Calculated properties

compound; symmetry; system; functional; remark; (1+/0) thermodynamic transition level above the valence band edge [eV]
4H-silicon carbide; -; scandium-on-silicon substitution (ScSi); r²SCAN; at or just beyond a band edge in HSE06; -0.22
orthorhombic barium dititanate; Pnma; hydrogen interstitial defect (H_i); DD-RSH-CAM; -; 4.11